DFT results

SrSn2Sb2As4 (#164)
functional: G0W0@HSE06 with spin-orbit coupling
E_inv (G0W0, negative for inverted bands): -0.80 eV
class margin from G₀W₀ quasiparticle energies: 0.53 eV
lasting inversion energy E_inv at the G_0W_0 level: -0.53 eV

MgZn3S4 (#215), Zn vacancy (V_Zn)
functional: HSE06 hybrid DFT
remark: further charges may be stable
(0/2-) charge transition level above the VBM: 1.25 eV
(0/2-) charge transition level below the CBM: 2.32 eV

Cs2ClBr (P4/mmm)
functional: DFT-LDA
computed minimum direct band gap: 4.396 eV

SrMg5Ga2 (Immm)
functional: r2SCAN meta-GGA
orbital-resolved DOS at EF for Sr 4d (eV⁻¹ per Sr atom): 0.55
orbital-resolved DOS at EF for Ga 4s (eV⁻¹ per Ga atom): 0.030
orbital-resolved DOS at EF for Ga 4p (eV⁻¹ per Ga atom): 0.65

MgWRh2 (P4/mmm), +4.5% biaxial strain in the (100) plane, other dimensions held
functional: r2SCAN meta-GGA
lowest zone-centre optic mode frequency (negative when imaginary): 108.7 cm-1

KTlRuCl6 (#5)
functional: r2SCAN+rVV10
E_form: -1.21 eV per atom

Y3ScGa4 (#229)
functional: PET-OMAD-S (machine-learned potential)
K0: 70 GPa

CaBi2Se4 (#63)
functional: r2SCAN+rVV10
formation energy relative to the convex hull: 63 meV atom⁻¹
energy of cohesion: 3.51 eV per atom
density ρ: 6.53 g/cc
formation energy with SOC: -0.835 eV per atom

HgCd2Se3 (#9), holes
functional: HSE06 + spin-orbit coupling
Seebeck coefficient S at T = 300 K and doping concentration 1e+18 cm⁻³: 491 uV/K
Seebeck coefficient S at T = 300 K and doping concentration 1e+19 cm⁻³: 296 uV/K
Seebeck coefficient S at T = 300 K and doping concentration 1e+20 cm⁻³: 125 uV/K
Seebeck coefficient S at T = 300 K and doping concentration 1e+21 cm⁻³: 44 uV/K

BaCuSnAs2 (C2/m)
functional: r2SCAN+rVV10
number of 5p electrons per barium atom in filled states: 6.0
band center ε_5p − EF of occupied Ba states: -13.73 eV
number of 3d electrons per copper atom in filled states: 9.7
band center ε_3d − EF of occupied Cu states: -2.96 eV
number of 5s electrons per tin atom in filled states: 1.6
band center ε_5s − EF of occupied Sn states: -7.06 eV

CsCaInS3 (#63)
functional: r2SCAN+rVV10
valence-band separation Ev1 − Ev2: 0.00 eV

BaCo2Ga3 (Cmcm)
functional: r2SCAN meta-GGA
nearest-neighbour bond length d(Co–Ga): 2.47 Å
nearest-neighbour bond length d(Ba–Ga): 3.33 Å